S4Se4Sn2TaZr (space group C2/m)
functional: rVV10
volume of the unit cell (24 atoms): 571.7 Å³
volume per atom: 23.82 Å³

S6TaW2 (space group Cm)
functional: r2SCAN+D3(BJ)
cell volume: 329.1 Å³
number of formula units Z: 2
volume per atom: 18.29 Å³